Simulation summary

According to SevenNet-0 (machine-learned potential), hexagonal Sr3BPO3 in P63/mmc has a cell volume of 313.6 Å³ and a number of formula units Z of 2. At the DFT (PBEsol) level, tetragonal ordered Ta0.5Nb0.5C in P4/mmm shows a cell volume (4 atoms) of 43.90 Å³. At the PET-OMAD-S (machine-learned potential) level, tetragonal TiMo2CN2 in I4mm shows a cell volume of 120.4 Å³ and a number of atoms in the cell of 12. According to r²SCAN+rVV10, CsAgCd3Te4 in C222 has a cell volume of 1244 Å³ and a number of atoms in the cell of 36. According to DFT (PBEsol), orthorhombic MnCoGe in Pnma has a cell volume (Z = 4) of 148.3 Å³. At the MACE-MPA-0+D3(BJ) (machine-learned potential) level, monoclinic ordered In0.75Ga0.25N in Pm shows a cell volume of 116.8 Å³ and a number of atoms in the cell of 8. According to B3LYP, vacancy-ordered double perovskite Cs2TeBr6 in Fm-3m has a cell volume of 1536 Å³ and a number of atoms in the cell of 36. According to r2SCAN meta-GGA, KTlBa5Nb8O26 in P2 has a cell volume (41 atoms) of 644.5 Å³ and a volume per atom of 15.72 Å³. At the r2SCAN meta-GGA level, tetragonal FeNi3 in P4/mmm (remark: not the ground state; doubtful) shows a cell volume (4 atoms) of 43.35 Å³. At the MACE-MPA-0 (machine-learned potential) level, Sc2InGaSe6 in P-6m2 shows a cell volume of 261.7 Å³ and a number of formula units Z of 1. At the Stillinger-Weber (force field) level, HgZnCd2Te4 in Pmm2 shows a cell volume of 259.3 Å³ and a number of formula units Z of 1. According to r2SCAN meta-GGA, monoclinic Mg3MoN4 in P21/m has a cell volume (16 atoms) of 195.7 Å³ and a volume per atom of 12.23 Å³.